Calculated properties

r2SCAN+rVV10 gives RhAuBi$_{6}$ (C2/m) a V/N of 30.1 Å³ per atom.

r2SCAN+U gives SmMn$_{2}$O$_{5}$ mullite a V/N of 11.3 Å³ per atom.